Calculated properties

Ba5Nb4O15 (P-3m1); SCAN+rVV10; enthalpy of formation -3.3 eV/atom